DFT results

| compound | symmetry | method | result |
|---|---|---|---|
| pyrite-type silicon(IV) oxide | - | vdW-DF3-opt1 | volume of the unit cell 88.95 Å³; number of atoms in the cell 12; volume per atom 7.412 Å³ |
| orthorhombic germanium(IV) selenide | Ibam | r2SCAN+rVV10 | cell volume 348.5 Å³; number of atoms in the cell 12 |
| Li2MoO4 | R-3 | HSE06 | unit cell volume (hexagonal axes, 126 atoms) 1710 Å³; volume per atom 13.57 Å³ |
| PSI | P3m1 | HSE06+D3 | cell volume V 73.62 Å³; number of formula units Z 1 |
| cubic MnCo | Pm-3m | r2SCAN | unit cell volume (Z = 1) 22.94 Å³ |
| monoclinic AgCu4NiSn2 | Pm | SevenNet-0 (machine-learned potential) | unit cell volume 119.4 Å³; number of formula units Z 1 |
| La2TiInO6 | R-3 | SevenNet-l3i5 (machine-learned potential) | unit-cell volume (hexagonal axes) 404.6 Å³; number of formula units Z 3 |
| B2 ScPt | Pm-3m | rev-vdW-DF2 | cell volume V (2 atoms) 35.26 Å³ |
| orthorhombic CoCrO2(OH)2 | Pmc2_1 | r2SCAN | volume of the conventional unit cell (Z = 2) 133.9 Å³ |
| trigonal CaLa2C | P-3m1 | PBEsol | unit-cell volume 120.0 Å³; number of formula units Z 1 |
| hexagonal Lu2Ni12P7 | P-6 | r2SCAN | cell volume (Z = 1) 251.6 Å³ |
| monoclinic TaRhTe2 | P2_1/c | r2SCAN+rVV10 | unit-cell volume 386.7 Å³; number of formula units Z 4 |